## PtSeS on WSeS
r2SCAN+rVV10 with HSE06 band edges results
conduction band offset (PtSeS relative to WSeS): -0.572 eV

## GaS on Bi2Te2S
r2SCAN+rVV10 with HSE06 band edges results
conduction band offset (GaS relative to Bi<sub>2</sub>Te<sub>2</sub>S): 1.38 eV

## HfNCl on ZrNI
r2SCAN+rVV10 with HSE06 band edges results
conduction band offset (HfNCl relative to ZrNI): 0.0869 eV

## vertical Bi<sub>2</sub>Te<sub>2</sub>S/GaSe heterostructure of monolayers
r2SCAN+rVV10 with HSE06 band edges results
conduction band offset (Bi<sub>2</sub>Te<sub>2</sub>S relative to GaSe): -1.53 eV

## ScOBr on MoTe2
r2SCAN+rVV10 with HSE06 band edges results
conduction band offset (ScOBr relative to MoTe<sub>2</sub>): 0.399 eV

## PbO on BiOBr
r2SCAN+rVV10 with HSE06 band edges results
conduction band offset (PbO relative to BiOBr): 2.97 eV

## vertical GaGeTe/WSi<sub>2</sub>N<sub>4</sub> heterostructure of monolayers
r2SCAN+rVV10 with HSE06 band edges results
conduction band offset (GaGeTe relative to WSi<sub>2</sub>N<sub>4</sub>): -0.739 eV

## vertical ZrSeS/PtSeS heterostructure of monolayers
r2SCAN+rVV10 with HSE06 band edges results
conduction band offset (ZrSeS relative to PtSeS): -0.268 eV

## vertical ZrS<sub>3</sub>/SnS heterostructure of monolayers
r2SCAN+rVV10 with HSE06 band edges results
conduction band offset (ZrS<sub>3</sub> relative to SnS): -1.517 eV

## vertical MgAl<sub>2</sub>S<sub>4</sub>/WSi<sub>2</sub>N<sub>4</sub> heterostructure of monolayers
r2SCAN+rVV10 with HSE06 band edges results
conduction band offset (MgAl<sub>2</sub>S<sub>4</sub> relative to WSi<sub>2</sub>N<sub>4</sub>): 0.0194 eV

## vertical MoSSe/WSi<sub>2</sub>N<sub>4</sub> heterostructure of monolayers
r2SCAN+rVV10 with HSE06 band edges results
conduction band offset (MoSSe relative to WSi<sub>2</sub>N<sub>4</sub>): -0.654 eV

## vertical WSSe/In2Se3-tet heterostructure of monolayers
r2SCAN+rVV10 with HSE06 band edges results
conduction band offset (WSSe relative to In<sub>2</sub>Se<sub>3</sub>-tet): 0.645 eV

## vertical Sb<sub>2</sub>Te<sub>3</sub>/MoSi<sub>2</sub>N<sub>4</sub> heterostructure of monolayers
r2SCAN+rVV10 with HSE06 band edges results
conduction band offset (Sb<sub>2</sub>Te<sub>3</sub> relative to MoSi<sub>2</sub>N<sub>4</sub>): -0.801 eV